Simulation summary

## Fe₃Co₇ (space group C2/m)
r²SCAN+DMFT at 600 K with a fixed double counting results
visible light transmittance of a 10 nm metal film (DMFT): 20 %
band gap in the paramagnetic state (DMFT optics): 0.0 eV
DMFT optical conductivity integrated up to 0.5 eV, normalized to the band-structure value: 62 %
DMFT absorption coefficient at 5000 nm: 40.7 per μm
DMFT reflectance at 5000 nm: 89 %
α_sol (flat surface, DMFT): 28 %

## Fe2MoAl (space group Fm-3m)
r²SCAN+DMFT at 600 K with a fixed double counting results
visible light transmittance of a 10 nm metal film (DMFT): 10 %
band gap in the paramagnetic state (DMFT optics): 0.0 eV
DMFT optical conductivity integrated up to 0.5 eV, normalized to the band-structure value: 79 %
DMFT absorption coefficient at 5000 nm: 25.0 per μm
DMFT reflectance at 5000 nm: 83 %
α_sol (flat surface, DMFT): 35.5 %